Calculated properties

Sr₂InGe₂ [P4/mbm, no. 127] / r²SCAN / heat of formation -0.59 eV per atom